DFT results

Compound & Space group & Functional & Result \\
\hline
Co$_2$LaBGe & I4mm, no. 107 & PBEsol+DMFT & electronic heat capacity coefficient 8.835 mJ/(mol K²) \\
Co2(AsO4)Cl & P21/m & r²SCAN+U & heat capacity at constant volume (50 K) 27.2 J/(mol K); heat capacity at constant volume (100 K) 75.2 J/(mol K); heat capacity at constant volume (200 K) 129.6 J/(mol K); heat capacity at constant volume (298 K) 155.2 J/(mol K); heat capacity at constant volume (600 K) 184.8 J/(mol K); heat capacity at constant volume (1000 K) 193.6 J/(mol K) \\
TiTe$_2$ & P6$_3$mc, no. 186 & PBEsol+DMFT & electronic heat capacity coefficient 4.608 mJ/(mol K²) \\
zeta-Ti$_4$N$_3$ & - & PBEsol+DMFT & electronic heat capacity coefficient 12.705 mJ/(mol K²) \\
PdNi$_2$As & Cmcm, no. 63 & DFT (r2SCAN) & distance to the convex hull 23 meV/atom; cohesive energy (E$_{coh}$) 4.31 eV per atom; electronic density of states at the Fermi level N(E$_F$) 0.47 per eV per atom; band value of the electronic specific heat coefficient 4.40 mJ/(mol K²); mass density 9.61 g cm⁻³ \\
Cu$_3$TlBr$_8$ & Pm, no. 6 & r²SCAN+U+rVV10 & distance to the convex hull 69 meV/atom; electronic density of states at the Fermi level N(E$_F$) 0.35 per eV per atom; band value of the electronic specific heat coefficient 10.0 mJ/(mol K²); mass density 5.31 g cm⁻³; energy of formation including the spin-orbit interaction -0.442 eV per atom \\
Pd$_{20}$Pm$_3$P$_6$ & Fm-3m, no. 225 & r²SCAN, quasi-harmonic to first order, at constant pressure, with the electrons' part, if any & heat capacity at constant pressure at 300 K (r2SCAN) 716 J/(mol K) \\
LaZnSbS & R-3m & r²SCAN+rVV10 & heat capacity at constant volume (50 K) 40.4 J/(mol K); heat capacity at constant volume (100 K) 71.2 J/(mol K); heat capacity at constant volume (200 K) 90.4 J/(mol K); heat capacity at constant volume (298 K) 95.2 J/(mol K); heat capacity at constant volume (600 K) 98.4 J/(mol K); heat capacity at constant volume (1000 K) 99.2 J/(mol K) \\